{"formula": "lithium metaniobate", "sg": "No. 99", "xc": "LAK", "unit cell volume [Å³]": 65.67, "number of atoms in the cell": 5}
{"formula": "Nb2B5 (niobium boride)", "sg": "No. 12", "xc": "PBE", "unit cell volume (Z = 4) [Å³]": 268.8}
{"formula": "Si5GeP8", "sg": "R-3m", "xc": "WC", "unit cell volume (hexagonal axes) [Å³]": 735.5, "number of atoms in the cell": 42}
{"formula": "Cs4EuSn3Se9 (cesium europium tin selenide)", "sg": "No. 146", "xc": "r2SCAN+rVV10", "unit cell volume (hexagonal axes) [Å³]": 1758, "number of atoms in the cell": 51, "volume per atom [Å³]": 34.47}
{"formula": "Sc-Zr compound ScZr5", "sg": "No. 189", "xc": "TM", "unit cell volume (6 atoms) [Å³]": 139.1, "volume per atom [Å³]": 23.18}
{"formula": "Cd6S3SeTe2", "sg": "No. 156", "xc": "r2SCAN+rVV10", "unit cell volume [Å³]": 342.6, "number of formula units Z": 1}
{"formula": "Sn3Ge2 (tin germanide)", "sg": "No. 160", "xc": "HISS", "unit cell volume (hexagonal axes) [Å³]": 880.9, "number of formula units Z": 6}
{"formula": "Mg2WMo5S8 (magnesium tungsten molybdenum sulfide)", "sg": "No. 1", "xc": "r2SCAN+rVV10", "unit cell volume [Å³]": 280.3, "number of atoms in the cell": 16, "volume per atom [Å³]": 17.52}
{"formula": "Nb-Zn-In compound NbZn2In", "sg": "No. 123", "xc": "PBEsol", "unit cell volume (4 atoms) [Å³]": 65.38}
{"formula": "Mo-Cu compound MoCu3", "sg": "No. 59", "xc": "r2SCAN", "unit cell volume [Å³]": 100.9, "number of formula units Z": 2, "volume per atom [Å³]": 12.61}
{"formula": "V-Rh-Ir compound VRh2Ir", "sg": "No. 38", "xc": "r2SCAN", "unit cell volume (16 atoms) [Å³]": 216.5}
{"formula": "Mg-Ag-Al compound Mg2AgAl", "sg": "No. 38", "xc": "r2SCAN", "unit cell volume (8 atoms) [Å³]": 151.5}